First-principles data

WCoB (Pnma), holes / r²SCAN with spin–orbit coupling (remark: The undoped crystal's own electrons and holes change the coefficient by 10 μV/K or more up to 10²¹ per cm³ at 300 K, up to 10²¹ at 600 K and up to 10²¹ at 900 K, and the second set's often at heavier doping and lower temperature too. Those values, of which some even have their sign reversed, hang on the overlap, and on giving electrons and holes the same relaxation time. r2SCAN can close a real gap. HSE06 gives these bands no gap) / Seebeck coefficient at 900 K (doping 1e+18 per cm³): -11 μV/K / Seebeck coefficient at 900 K (doping 1e+19 per cm³): -11 μV/K / Seebeck coefficient at 900 K (doping 1e+20 per cm³): -10 μV/K / Seebeck coefficient at 900 K (doping 1e+21 per cm³): 0 μV/K
ZrSe<sub>5</sub> (#63), hole carriers / HSE06 with spin–orbit coupling / Seebeck coefficient at 900 K (doping 1e+18 per cm³): -15 μV/K / Seebeck coefficient at 900 K (doping 1e+19 per cm³): 45 μV/K / Seebeck coefficient at 900 K (doping 1e+20 per cm³): 122 μV/K
CaAlSiN<sub>3</sub> (#4), hole carriers / HSE06 with spin–orbit coupling / Seebeck coefficient at 900 K (doping 1e+18 per cm³): 775 μV/K / Seebeck coefficient at 900 K (doping 1e+19 per cm³): 576 μV/K / Seebeck coefficient at 900 K (doping 1e+20 per cm³): 379 μV/K / Seebeck coefficient at 900 K (doping 1e+21 per cm³): 188 μV/K
double perovskite Sr<sub>2</sub>ZnWO<sub>6</sub> (#14), hole carriers / r²SCAN with spin–orbit coupling / Seebeck coefficient at 900 K (doping 1e+18 per cm³): 819 μV/K / Seebeck coefficient at 900 K (doping 1e+19 per cm³): 621 μV/K / Seebeck coefficient at 900 K (doping 1e+20 per cm³): 423 μV/K / Seebeck coefficient at 900 K (doping 1e+21 per cm³): 227 μV/K
4H-AlN, conduction electrons / HSE06 with spin–orbit coupling / Seebeck coefficient at 900 K (doping 1e+18 per cm³): -628 μV/K / Seebeck coefficient at 900 K (doping 1e+19 per cm³): -430 μV/K / Seebeck coefficient at 900 K (doping 1e+20 per cm³): -239 μV/K / Seebeck coefficient at 900 K (doping 1e+21 per cm³): -93 μV/K
CsCO<sub>2</sub>N<sub>5</sub> (#15), conduction electrons / HSE06 with spin–orbit coupling (remark: The electrons are so heavy that they may hop rather than move in bands, which the calculation assumes) / Seebeck coefficient at 900 K (doping 1e+18 per cm³): -863 μV/K / Seebeck coefficient at 900 K (doping 1e+19 per cm³): -664 μV/K / Seebeck coefficient at 900 K (doping 1e+20 per cm³): -466 μV/K / Seebeck coefficient at 900 K (doping 1e+21 per cm³): -265 μV/K
LaInGeS<sub>4</sub> (#4), hole carriers / HSE06 with spin–orbit coupling / Seebeck coefficient at 900 K (doping 1e+18 per cm³): 666 μV/K / Seebeck coefficient at 900 K (doping 1e+19 per cm³): 468 μV/K / Seebeck coefficient at 900 K (doping 1e+20 per cm³): 272 μV/K / Seebeck coefficient at 900 K (doping 1e+21 per cm³): 100 μV/K
HfP2 (Pnma), electrons / HSE06 with spin–orbit coupling / Seebeck coefficient at 900 K (doping 1e+18 per cm³): 0 μV/K / Seebeck coefficient at 900 K (doping 1e+19 per cm³): 0 μV/K / Seebeck coefficient at 900 K (doping 1e+20 per cm³): -2 μV/K / Seebeck coefficient at 900 K (doping 1e+21 per cm³): -29 μV/K